Computed values

crystal & symmetry & theory & result \\
\hline
tetragonal La2AgAl4Si3 & P-4m2 & DFT (r2SCAN) & shortest Al–Si bond length 2.55 Å; shortest Ag–Al bond length 2.58 Å; shortest La–Al bond length 3.28 Å \\
rhombohedral Rb2NiNp3O12 & R-3m & DFT (r2SCAN) & shortest Np–O bond length 1.87 Å; shortest Ni–O bond length 2.00 Å; shortest Rb–O bond length 3.25 Å \\